crystal	symmetry	system	measured	method	remark	result
Ir3VCa2	#194	iridium-193 Mössbauer spectra	-	DFT (r2SCAN)	-	chemical isomer shift of Ir relative to iridium metal 1.57 mm/s
lanthanum nickel manganese oxide	#12	-	La2NiMnO6 (double perovskite): ordered moment 3 μB (ceramic, for Mn, neutron diffraction), ordered moment 1.9 μB (ceramic, for Ni, neutron diffraction)	hybrid DFT (HSE06)	-	largest sphere-integrated Mn moment magnitude 2.72 μB; largest sphere-integrated Ni moment magnitude 1.67 μB
Zr2MnLaN4	#63	-	-	DFT (r2SCAN)	-	net magnetic moment μ 0.00 Bohr magnetons per atom
AgSeS5	#2	-	-	r2SCAN+rVV10 shifted to the HSE06 gap	-	index of refraction at 589 nm along a principal axis tilted 26° from a 1.61; refractive index (589 nm, 25° from c) 2.14; index of refraction at 589 nm along a principal axis tilted 43° from b 2.83
Pt2Te3	#166	-	-	r2SCAN+rVV10	-	density of states at the Fermi level 0.26 per eV per atom
Sn2AuBaAs	#63	-	-	r2SCAN+rVV10	-	Ba 5d contribution to N(E_F) in states per eV per Ba atom 0.22; Au 5d contribution to N(E_F) in states per eV per Au atom 0.046; Sn 5s contribution to N(E_F) in states per eV per Sn atom 0.066; Sn 5p contribution to N(E_F) in states per eV per Sn atom 0.30; As 4s contribution to N(E_F) in states per eV per As atom 0.015; As 4p contribution to N(E_F) in states per eV per As atom 0.25
Ni8Ge (301) surface	#139	top layer Ni8Ge, then Ni8Ge	-	DFT (r2SCAN)	-	Ni surface-atom displacement along the outward normal, referenced to the slab center -0.04 Å; Ge surface-atom displacement along the outward normal, referenced to the slab center 0.09 Å
β-gallia	-	defect pair of an iron atom occupying a gallium lattice site and a fluorine atom occupying an oxygen lattice site	-	hybrid DFT (HSE06)	-	trap level E_t − E_v (+/2+) 0.32 eV; trap depth E_c − E_t (+/2+) 3.86 eV; trap level E_t − E_v (0/+) 3.05 eV; trap depth E_c − E_t (0/+) 1.13 eV
Mg2TeSe	P3m1	-	-	r2SCAN and r2SCAN+rVV10	signs depend on the cell's orientation	electronic term of the EO tensor element r33 0.74 pm/V; electronic term of the EO tensor element r13 -0.50 pm/V; electronic term of the EO tensor element r22 0.15 pm/V; electronic term of the EO tensor element r51 -0.49 pm/V
α-calcium chromite	-	-	-	r2SCAN+U shifted to the HSE06 gap	-	direct absorption onset at α = 1 μm⁻¹ 4.81 eV; calculated onset energy in excess of the band gap E_g 0.09 eV; direct absorption onset at α = 10 μm⁻¹ 5.13 eV; coefficient of direct absorption for 589 nm light 0.00 per μm; ideal solar conversion efficiency of a 0.5 micron thick PV cell without phonon-assisted absorption 0.0 %
LaAg2NaCl6	#148	-	-	r2SCAN+rVV10	-	shortest Ag–Cl bond length 2.67 Å; shortest Na–Cl bond length 2.75 Å; shortest La–Cl bond length 2.80 Å
cubic SrO (100)/spinel ZnCr2O4 (100) stack	-	-	-	r2SCAN+rVV10 with HSE06 band edges	-	valence band offset E_v(SrO) − E_v(ZnCr2O4) 0.26 eV; conduction band offset E_c(SrO) − E_c(ZnCr2O4) 0.77 eV
bismuth tellurium chloride	#186	-	-	optB88-vdW	-	mean atomic volume 33.6 A^3/atom
Mg2Ni3Al	R-3m	-	-	DFT (r2SCAN)	-	optical dielectric constant (real part, 633 nm) -10; optical dielectric constant (imaginary part, 633 nm) 17
As	P-3m1	-	-	r2SCAN+rVV10	-	visible transmittance T_vis at a film thickness of 10 nm 48 %; hyperbolic window width 0.02 eV; interband ε_2 averaged over 800–2500 nm 0.13
AgLaBaTe3	#63	-	-	r2SCAN+rVV10	-	VB1–VB2 splitting 0.00 eV
Co4La5	#12	-	-	DFT (r2SCAN)	-	formation energy per atom 0.05 eV/atom
C5H8Cl8N6O4P6	#2	-	-	r2SCAN+rVV10	-	E_hull 194 meV per atom; crystal binding energy relative to isolated atoms 4.14 eV/atom; ρ_calc 2.05 g/cm3
SiPN3	#4	-	-	r2SCAN+rVV10	-	net magnetic moment μ 0.00 Bohr magnetons per atom
Hf2SeTe3	#164	-	-	optPBE-vdW	-	formation energy per atom -0.96 eV/atom
Zn3NbHf2	#123	-	-	DFT (r2SCAN)	-	Hf 5d contribution to N(E_F) in states per eV per Hf atom 0.49; Nb 4d contribution to N(E_F) in states per eV per Nb atom 0.55; Zn 3d contribution to N(E_F) in states per eV per Zn atom 0.007
SnZnPb2Se4	#166	same cell size and shape as Pb2CdSnSe4	-	DFT-PBEsol	-	calculated energy band gap 0.00 eV
Tc4KO8	#12	-	-	DFT (r2SCAN)	-	B_0 150 GPa
Ac3O4At	#123	-	-	hybrid DFT (HSE06)	-	calculated energy band gap 3.50 eV
strontium hexafluorozirconate	#67	niobium atom occupying a zirconium lattice site	-	r2SCAN with HSE06 band edges	-	PL band width W(300 K) for hole capture by the 0 state 0.77 eV
NiPt3O8	#166	-	-	DFT-PBEsol	doubtful: it includes the strain energy of another functional's geometry	formation energy per atom -0.58 eV/atom
AISe	#84	-	-	DFT-PBEsol	doubtful: it relaxed to a cell whose proportions differ from the given one's by over 8%	hole conductivity effective mass (directional harmonic mean) 0.739 m_0
Ba6BiAs2Br3	C2/m	-	-	r2SCAN+rVV10	-	E_hull 26 meV per atom; crystal binding energy relative to isolated atoms 4.03 eV/atom; ρ_calc 4.97 g/cm3; ΔE_f with SOC -1.817 eV/atom
Zn2Sc5Te	#140	-	-	DFT (r2SCAN)	-	mean Bader effective charge Q_B of Sc 1.25 e; mean Bader effective charge Q_B of Zn -2.04 e; mean Bader effective charge Q_B of Te -1.87 e
MnSbO4	Pbcn	121Sb Mössbauer spectrum	-	DFT (r2SCAN)	-	Sb isomer shift relative to InSb 7.97 mm/s; signed quadrupole coupling constant (QCC) of Sb 4.13 mm/s; main component V_zz of the EFG tensor at Sb -9.43 ×10²¹ V/m²; quadrupole asymmetry parameter for antimony 0.10
double perovskite In2MnNiO6	-	-	-	PBEsol+U, on the structure from r2SCAN+U	-	optical dielectric constant 7.03
CuPdZr	#107	-	-	DFT (r2SCAN)	-	hyperbolic window width 0.00 eV; interband ε_2 averaged over 800–2500 nm 13